ordered Zr$_{0.5}$Ti$_{0.5}$B$_2$ (space group P6/mmm) was studied in r2SCAN, where its unit-cell volume (6 atoms) equals 56.35 Å³.